Computed values

r2SCAN run on La-Al-Sn compound La2AlSn2 (space group C2/m) finished: volume = 29 Å³ per atom
r2SCAN+rVV10 run on Bi3TeS2 (space group P-3m1) finished: volume = 30 Å³ per atom
r2SCAN run on Ba-Sr-Ca compound Ba3Sr3Ca (space group C2/m) finished: volume = 62 Å³ per atom
r2SCAN+D3(BJ) run on Ba-Sr compound BaSr (space group Cmmm) finished: volume = 59 Å³ per atom